At the r2SCAN+U level, monoclinic Zn₂VO₄ (C2/m) shows a highest phonon frequency of 748 cm-1, a highest longitudinal phonon frequency at gamma of 748 cm-1, a mean phonon frequency of 343 cm-1, a Debye temperature of the mean phonon frequency of 658 K, a widest phonon gap of 0 cm-1 and a zero point energy of 63.8 meV/atom.

At the r2SCAN+rVV10 level, tetragonal WOF₄ (I4) shows a highest phonon frequency of 1071 cm-1, a highest longitudinal phonon frequency at gamma of 1031 cm-1, a mean phonon frequency of 350 cm-1, a Debye temperature of the mean phonon frequency of 672 K, a widest phonon gap of 278 cm-1 and a zero point energy of 65.1 meV/atom.

At the r2SCAN+rVV10 level, Ca2Cu (Pnma) shows a highest phonon frequency of 195 cm-1, a mean phonon frequency of 129 cm-1, a Debye temperature of the mean phonon frequency of 247 K, a widest phonon gap of 0 cm-1, a zero point energy of 23.9 meV/atom and an isochoric specific heat at 298 K of 0.503 J/(g K).

At the r2SCAN+U level, monoclinic NaLaCoWO₆ (P2₁) shows a highest phonon frequency of 891 cm-1, a highest longitudinal phonon frequency at gamma of 888 cm-1, a mean phonon frequency of 322 cm-1, a Debye temperature of the mean phonon frequency of 618 K, a widest phonon gap of 25 cm-1 and a zero point energy of 59.9 meV/atom.